Computed values

r²SCAN+U run on Ba₃Ni₂PtO₉ (P6₃/mmc, No. 194) finished: average volume per atom = 13.9 A^3/atom